triclinic C14H17BF2N4 [No. 2] by r2SCAN+rVV10 shifted to the HSE06 gap → refractive index extrapolated to infinite wavelength 2.27, electronic part of the relative permittivity (ε_el) 5.13, optical birefringence (λ → ∞) 1.592, birefringence Δn at 589 nm 1.825, photon energy at which the direct absorption coefficient reaches 1 μm⁻¹ 1.44 eV, calculated optical absorption onset relative to E_g 0.02 eV